When RbAlAs2S5 (C2, monoclinic) is calculated with r2SCAN+rVV10, the cell volume is 487.6 Å³, the number of formula units Z is 2 and the volume per atom is 27.09 Å³.
When CaZnZr2O6 (P4/mmm, tetragonal) is calculated with rigid-ion Morse (force field), the conventional cell volume (10 atoms) is 140.3 Å³.